DFT results

## titanium disulfide (TiS2) in Pa-3
PBEsol+DMFT results
electronic heat capacity coefficient: 1.923 mJ/(mol K²)
measured: TiS2 (P-3m1): Sommerfeld coefficient 0.81 mJ/(mol K²) (powder, low-temperature heat capacity)

## amorphous Ge18Te82
r²SCAN+rVV10 results
remark: a learned potential made the glass
lattice vibrational entropy at 300 K: 5.97 k_B per atom
zero point energy EZP: 18.5 meV atom⁻¹